With PBEsol, we obtain for NiCdInZn intermetallic (No. 99) a volume of the conventional unit cell (4 atoms) of 65.50 Å³.
With SevenNet-l3i5 (machine-learned potential), we obtain for HgO (P63mc) (remark: doubtful) a unit cell volume (Z = 2) of 72.28 Å³ and a volume per atom of 18.07 Å³.